At the r2SCAN+U level, NaMn<sub>4</sub>O<sub>8</sub> [I4/m] shows a cell volume V (26 atoms) of 277.7 Å³.

At the DFT (PBEsol) level, Ti<sub>6</sub>In<sub>2</sub>N [P-3m1] shows a unit-cell volume of 142.3 Å³ and a number of atoms in the cell of 9.

According to DFT (r2SCAN), cadmium(II) iodate (Cd(IO<sub>3</sub>)<sub>2</sub>) [P2<sub>1</sub>] has a unit cell volume (18 atoms) of 291.1 Å³ and a volume per atom of 16.17 Å³.

According to DFT (r2SCAN), TlClO<sub>2</sub> [Cmcm] has a unit-cell volume (16 atoms) of 310.6 Å³.

According to MACE-MPA-0 (machine-learned potential), YInSe<sub>2</sub> [R-3m] has a volume of the unit cell (hexagonal axes) of 353.0 Å³ and a number of formula units Z of 3.

At the vdW-DF-cx level, Y2SH4 [R-3m] shows a cell volume (hexagonal axes, 21 atoms) of 243.2 Å³ and a volume per atom of 11.58 Å³.

According to PET-MAD-S 1.6+D3(BJ) (machine-learned potential), Tl<sub>2</sub>Ga<sub>2</sub>Se<sub>3</sub>Te [P3m1] has a volume of the unit cell of 228.3 Å³ and a number of formula units Z of 1.

At the r2SCAN+rVV10 level, Fr3RbTe2 [P-4m2] shows a unit-cell volume (Z = 1) of 351.2 Å³ and a volume per atom of 58.54 Å³.

According to DFT (r2SCAN), Pd<sub>3</sub>Ga<sub>2</sub>S<sub>2</sub> [R-3m] has a conventional cell volume (hexagonal axes, 21 atoms) of 358.5 Å³.

At the DFT (PBEsol) level, Rb<sub>3</sub>Au<sub>2</sub>I [Immm] shows a unit cell volume of 521.4 Å³, a number of formula units Z of 2 and a volume per atom of 43.45 Å³.

According to MACE-MPA-0+D3(BJ) (machine-learned potential), Ga<sub>2</sub>TeS [P-6m2] has a cell volume of 207.2 Å³ and a number of formula units Z of 2.

At the DFT (r2SCAN) level, Fe<sub>2</sub>Co<sub>5</sub> [C2/m] (remark: doubtful) shows a conventional cell volume of 156.1 Å³ and a number of atoms in the cell of 14.

At the DFT (LDA) level, PdAuCuZn [Pmmm] shows a unit cell volume (Z = 1) of 54.10 Å³.

According to DFT (r2SCAN), Zr<sub>3</sub>Mn<sub>2</sub>Ni<sub>4</sub> [P-1] has a volume of the conventional unit cell of 264.1 Å³ and a number of formula units Z of 2.

According to vdW-DF2, hexagonal Laves phase zirconium dialuminide has a cell volume V (Z = 4) of 218.8 Å³ and a volume per atom of 18.23 Å³.

At the rigid-ion Morse (force field) level, MgCoO<sub>2</sub> [Cm] shows a volume of the conventional unit cell of 288.5 Å³ and a number of formula units Z of 6.

According to DFT (r2SCAN), KNaCdS<sub>2</sub> [I-4m2] has a unit cell volume (Z = 2) of 256.5 Å³.

According to DFT (r2SCAN), Ca<sub>3</sub>Fe<sub>2</sub>Pd<sub>2</sub>As<sub>4</sub> [C2/m] has a unit cell volume of 854.9 Å³ and a number of formula units Z of 4.

According to DFT (PBEsol), KAg<sub>2</sub>AuS<sub>2</sub> [C2/c] has a cell volume of 624.2 Å³ and a number of formula units Z of 4.

At the r2SCAN+U level, AgCuMn<sub>2</sub>Cr<sub>2</sub>O<sub>8</sub> [Imm2] shows a unit cell volume (Z = 2) of 303.2 Å³.

At the DFT (PBEsol) level, A-type scandium(III) oxide shows a unit cell volume of 54.02 Å³ and a number of formula units Z of 1.

At the RPBE level, AuAg<sub>2</sub>In [P3m1] shows a volume of the conventional unit cell (4 atoms) of 80.76 Å³ and a volume per atom of 20.19 Å³.

According to r2SCAN+rVV10, MnOF<sub>2</sub>·2H<sub>2</sub>O [C2/m] has a unit cell volume of 160.0 Å³, a number of atoms in the cell of 20 and a volume per atom of 8.000 Å³.

At the DFT (PBEsol) level, W<sub>2</sub>NiPt [Pmmm] shows a cell volume (Z = 1) of 56.50 Å³.